With revPBE, we obtain for RuPtNi2Si4 (Pm) a conventional cell volume of 109.3 Å³ and a number of formula units Z of 1. Calculations on Ga3 Ru1 Y3 (No. 12) with DFT (r2SCAN) yield a conventional cell volume (28 atoms) of 613.5 Å³. With MS-PBEl, we obtain for In1 O1 Sc2 Zr1 (No. 123) a conventional cell volume of 89.83 Å³, a number of formula units Z of 1 and a volume per atom of 17.97 Å³. Calculations on Ga1 S1 (No. 58) with hybrid DFT (HSE06) yield a conventional cell volume (8 atoms) of 185.8 Å³. With DFT-PBEsol, we obtain for As2 In4 N1 P1 (No. 1) a conventional cell volume of 190.3 Å³ and a number of formula units Z of 1. Calculations on ordered In$_{0.4}$Ga$_{0.6}$As$_{0.4}$Sb$_{0.6}$ (No. 160) with DFT-PBEsol yield a conventional cell volume (hexagonal axes, 30 atoms) of 855.4 Å³. Calculations on Ag2 Mn1 Pb1 S4 (No. 121) with DFT (r2SCAN) yield a conventional cell volume (16 atoms) of 385.8 Å³. Calculations on Co1 Cu2 Ir1 Ni2 (No. 12) with DFT-PBEsol yield a conventional cell volume of 137.4 Å³ and a number of atoms in the cell of 12. With DFT-PBE, we obtain for Al1 Bi2 Ga1 (No. 156) a conventional cell volume of 133.6 Å³ and a number of formula units Z of 1. Calculations on GaAlB2N4 (Cm) with SevenNet-0 (machine-learned potential) yield a conventional cell volume (16 atoms) of 134.5 Å³. Calculations on Ge1 Ni3 (No. 194) with DFT (r2SCAN) yield a conventional cell volume (24 atoms) of 264.5 Å³. Calculations on SnGe (F-43m) with DFT (LDA) yield a conventional cell volume of 217.9 Å³ and a number of formula units Z of 4. Calculations on As1 Gd2 O2 (No. 64) with DFT (r2SCAN) yield a conventional cell volume of 784.8 Å³ and a number of formula units Z of 8. Calculations on Pb2SSe (I41/amd) with SCAN yield a conventional cell volume of 443.1 Å³ and a number of formula units Z of 4. Calculations on Mg1 P2 Sb2 Si2 Zn1 (No. 5) with hybrid DFT (HSE06) yield a conventional cell volume of 383.9 Å³, a number of formula units Z of 2 and a volume per atom of 23.99 Å³. Calculations on Ga1 Ge1 Mn6 (No. 119) with DFT-PBEsol yield a conventional cell volume of 190.2 Å³ and a number of atoms in the cell of 16. With BEEF-vdW, we obtain for As1 O4 Sb1 (No. 88) a conventional cell volume (Z = 4) of 304.2 Å³. Calculations on Zr3HfCu2 (P4/mmm) with optB88-vdW yield a conventional cell volume (6 atoms) of 115.2 Å³. With DFT-PBEsol, we obtain for F5 Sr1 Y1 (No. 71) a conventional cell volume of 272.3 Å³ and a number of formula units Z of 2. Calculations on Ir4 Ni1 Pd1 Si4 (No. 12) with SevenNet-l3i5 (machine-learned potential) yield a conventional cell volume of 288.9 Å³ and a number of formula units Z of 2. With optB86b-vdW, we obtain for α-CoI$_{2}$ (No. 164) a conventional cell volume of 81.12 Å³ and a number of formula units Z of 1. With DFT (LDA), we obtain for Ge-I a conventional cell volume (8 atoms) of 174.9 Å³. Calculations on Nb2 S7 Se3 Sn3 (No. 8) with r2SCAN+D3(BJ) yield a conventional cell volume (Z = 2) of 707.4 Å³. With DFT-PBEsol, we obtain for perovskite CsCaF$_{3}$ a conventional cell volume (Z = 1) of 90.59 Å³ and a volume per atom of 18.12 Å³.